DFT-r2SCAN predicts that Li₂B₄O₇ (lithium tetraborate) (space group I4₁cd, #110) (at a temperature of 600 K) has a phonon frequency below which 50% of the heat is carried for a grain size of 100 nm of 70 cm⁻¹ and a phonon frequency below which 90% of the heat is carried for a grain size of 100 nm of 651 cm⁻¹.

DFT-r2SCAN predicts that ScNbSi2O8 (space group I-4m2) (at 600 K) has a phonon frequency below which 50% of the heat is carried for a grain size of 100 nm of 135 cm⁻¹ and a phonon frequency below which 90% of the heat is carried for a grain size of 100 nm of 386 cm⁻¹.

r2SCAN+U predicts that Ba₄MnSn₃O₁₂ (space group Im3̄m, #229) (at a temperature of 600 K) has a phonon frequency below which 50% of the heat is carried for a grain size of 100 nm of 81 cm⁻¹ and a phonon frequency below which 90% of the heat is carried for a grain size of 100 nm of 266 cm⁻¹.

r2SCAN+rVV10 predicts that Cs₂Ag₂ZrTe₄ (space group C222, #21) (at a temperature of 300 K) has a phonon frequency below which 50% of the heat is carried for a grain size of 100 nm of 27 cm⁻¹ and a phonon frequency below which 90% of the heat is carried for a grain size of 100 nm of 60 cm⁻¹.